First-principles data

TaCo2 [Fd-3m]; optB86b-vdW; magnetic moment per formula unit: 0.44 μB
NaKSiO₃ [P2₁]; r2SCAN meta-GGA; magnetic moment: 0.00 μB/formula unit
CoNiSe₄ [P2₁/c]; GGA-PBEsol; total magnetic moment: 0.00 μB per formula unit
BaHfSe3 [Pnma]; r²SCANh; magnetic moment: 0.00 μB/formula unit
PaYC₂ [R3̄m]; r2SCAN meta-GGA; net magnetic moment per f.u.: 0.00 μ_B
gallium antimonate (GaSbO₄) [P2₁/c]; r2SCAN meta-GGA; total magnetic moment: 0.00 μB/formula unit
InYCa [P6₃/mmc]; r2SCAN meta-GGA; magnetic moment per formula unit: 0.00 μB
Au₅Ba₂Cs [Cmcm]; r2SCAN meta-GGA; magnetic moment per formula unit: 0.00 μB
WCo8 [I4/mmm]; GGA-PBEsol; total moment μ_tot: 8.93 μB per formula unit
stannite Cu2ZnSiS4 [I-42m]; HSEsol; total spin moment per formula unit: 0.00 μB
BaCo3Pb2 [P6/mmm]; r2SCAN meta-GGA (remark: doubtful; another spin order may be lower); magnetic moment: 3.19 μB/formula unit
Ni₃PdCo₂ [C2/m]; r2SCAN meta-GGA (remark: another spin order may be lower); net magnetic moment per f.u.: 6.37 μ_B